With revTPSS, we obtain for wurtzite-derived Mg2SbN3 an average electron effective mass of 0.19 m_0.
With r2SCAN+rVV10, we obtain for C4H4CdCl2N6 (space group C2/c) an average electron effective mass of 6.50 m_0.
With r2SCAN+U+rVV10, we obtain for MnBiO2Cl (space group #11) an average electron effective mass of 0.81 m_0.
Calculations on a sheet of Hf2S3Se (space group Pm) (3 layers) with rVV10 yield an average electron effective mass of 0.43 m_0.
Calculations on ordered Mg0.5Cd0.25Zn0.25Se (space group #121) with r2SCAN yield an average electron effective mass of 0.17 m_0.
With r2SCAN+U, we obtain for MnY3O6 (space group #36) an average electron effective mass of 30.00 m_0.
Calculations on Y4C2SeS (space group P-6m2) with r2SCAN yield an average electron effective mass of 0.29 m_0.
With r2SCAN+rVV10, we obtain for C3H8AgN5O2 (space group #4) an average electron effective mass of 11.00 m_0.
Calculations on PtSnS2Se2 (space group #6) with LDA yield an average electron effective mass of 0.53 m_0.
With HSE06+D3, we obtain for C8H6Se2 (space group #14) (on the lattice of C8H6S2) an average electron effective mass of 1.92 m_0.
Calculations on SnAg2BaSe4 (space group #40) with r2SCAN+rVV10 yield an average electron effective mass of 0.20 m_0.
With optB88-vdW, we obtain for ordered Cd0.25Mg0.5Zn0.25Te (space group #25) an average electron effective mass of 0.13 m_0.
With LDA, we obtain for C2H4N2Se2 (space group #14) (on the lattice of C2H4N2S2) an average electron effective mass of 1.04 m_0.
Calculations on ScCsS2 (space group #194) with r2SCAN yield an average electron effective mass of 0.58 m_0.
Calculations on FeCu2OCl2 (space group #36) with r2SCAN+U yield an average electron effective mass of 0.53 m_0.
With r2SCAN+rVV10, we obtain for C12H10Br4Hg2N4 (space group P-1) an average electron effective mass of 4.40 m_0.
With HLE17, we obtain for ordered ZrPtGe0.5Si0.5 (space group #160) an average electron effective mass of 1.04 m_0.
With MS-PBEl, we obtain for Ru3OsTi2Si2 (space group #224) (remark: doubtful: the gap is so narrow that the bands may be inverted) an average electron effective mass of 0.43 m_0.
Calculations on SrYAuS3 (space group Cmcm) with r2SCAN yield an average electron effective mass of 0.65 m_0.
Calculations on Al2CaAs2 (space group #166) with r2SCAN yield an average electron effective mass of 0.35 m_0.
Calculations on NdLiP4N8 (space group #62) with r2SCAN yield an average electron effective mass of 1.90 m_0.
Calculations on AgNCO (space group Cm) with r2SCAN+rVV10 yield an average electron effective mass of 0.93 m_0.
With GFN1-xTB (tight binding), we obtain for 15R-SiC (+2.25% shear strain between [11-20] and [1-100]) an average electron effective mass of 0.56 m_0. When unstrained SiC (15R, R3m) is measured, the electron mass is 1 m_e.
With PBEsol, we obtain for ordered Mg0.25Cd0.5Hg0.25Te (space group #6) an average electron effective mass of 0.05 m_0.